Calculated properties

Mg2Y2Cu2As3P (No. 8) by r2SCAN meta-GGA -> unit-cell volume 402.3 Å³, number of formula units Z 2
TaNbS5 (No. 107) by DFT (PBE) -> unit-cell volume (Z = 2) 482.6 Å³